| Formula | Space group | Case | Theory | Average nearest-neighbor distance d(Ta–N) [Å] | Average nearest-neighbor distance d(Nb–N) [Å] |
|---|---|---|---|---|---|
| Ta0.5Nb0.5N | P-6m2 | configurationally random alloy | r²SCAN | 2.22 | 2.24 |